Simulation summary

With r2SCAN with HSE06 band edges, we obtain for N_O in inverse spinel MgGa2O4 (Imma) (site 8i at 0.24 0.25 0.0) a ZPL position for hole capture by a center of charge -1 of 2.52 eV, a Franck–Condon relaxation energy on hole trapping by the -1 charge state of 1.08 eV, an average phonon energy for hole capture in charge state -1 of 59 meV, a HR factor S, lower limit (h⁺ capture, charge state -1) of 18.4, a classical hole capture barrier from the configuration coordinate diagram (initial charge -1) of 0.48 eV and an emission maximum assuming radiative hole capture by a center of charge -1 of 1.44 eV. With r²SCAN, we obtain for sigma-Ta2Al (P42/mnm) an E_coh of 6.80 eV atom⁻¹. Calculations on Ac2PaSnN5 (Cmc21) with r²SCAN yield a 6d orbital population per Ac atom (occupied states) of 1.3, an actinium 6d band centre (filled states only, valence band top at zero) of -2.06 eV, a 5f orbital population per Ac atom (occupied states) of 0.4, an actinium 5f band centre (filled states only, valence band top at zero) of -2.01 eV, a 6d orbital population per Pa atom (occupied states) of 2.0 and a protactinium 6d band centre (filled states only, valence band top at zero) of -2.52 eV. With r2SCAN+rVV10, we obtain for BeSe (P-3m1) a first-order pressure coefficient of the electronic gap of -44.0 meV/GPa, a calculated volume deformation potential of the band gap a_V of 1.17 eV, a calculated derivative of the smallest direct gap with respect to ln V of 0.35 eV and a bulk modulus B of 26.6 GPa. When BeSe (F-43m) is measured, the bulk modulus is 92.2 GPa. Calculations on Sr2Pt6SiB (R-3m) with r²SCAN yield a bare conduction-electron plasma energy E_p of 3.42 eV, a minimum unscreened plasma energy over polarizations of 2.90 eV, an energy of the lowest plasmon mode of 12.28 eV, a −Re(ε)/Im(ε) at a wavelength of 633 nm of 0.13, an absorptance averaged over the solar spectrum in the opaque limit of 43 % and a light transmittance τ_v of a 10 nm layer of 26 %. Calculations on NiPdAl2 (P4/mmm) with r²SCAN yield a 3d orbital population per Ni atom (occupied states) of 9.0, a band center ε_3d − E_F of occupied Ni states of -2.10 eV, a 4d orbital population per Pd atom (occupied states) of 9.4, a band center ε_4d − E_F of occupied Pd states of -4.54 eV, a 3p orbital population per Al atom (occupied states) of 2.3 and a band center ε_3p − E_F of occupied Al states of -4.43 eV. Calculations on Cs2Pt3US6 (Fmmm) with r2SCAN+rVV10 (remark: without LO-TO splitting) yield a top zone-centre optical mode of 374 1/cm. With r2SCAN+rVV10, we obtain for Al5C3N (0001) (P63/mmc)/BaZnF4 (010) (Cmc21) an interface separation energy of 0.60 J/m², a shortest nearest-neighbour distance across the interface of 1.97 angstrom and an interface dipole of 1.12 eV.